DFT results

SevenNet-0 (machine-learned potential) predicts that TiMoC [I-4m2] has a unit-cell volume of 153.5 Å³ and a number of formula units Z of 4.